First-principles data

Formula, Symmetry, Functional, Result
SiSn, "Imm2, no. 44", PET-OMat-S (machine-learned potential), conventional cell volume (12 atoms) 333.3 Å³; volume per atom 27.78 Å³
La2PtCu4Ga3, P-4m2, r2SCAN, conventional cell volume 183.0 Å³; number of formula units Z 1
LiY(CO₃)₂, "I-42d, no. 122", r2SCAN, conventional cell volume 413.2 Å³; number of formula units Z 4
platinum indium iodide PtIn₂I₆, "Fm-3m, no. 225", r²SCAN+rVV10, conventional cell volume (Z = 4) 1308 Å³; volume per atom 36.32 Å³
S, P3121, PBE+D3, conventional cell volume (3 atoms) 80.37 Å³
famatinite (Cu₃SbS₄), -, r2SCAN, conventional cell volume 309.8 Å³; number of formula units Z 2
Ti₃MoCo₂ intermetallic, "P4/mmm, no. 123", EAM (force field), conventional cell volume 90.69 Å³; number of formula units Z 1; volume per atom 15.11 Å³
YNiAu₄ intermetallic, "F-43m, no. 216", HSE06, conventional cell volume 453.3 Å³; number of formula units Z 4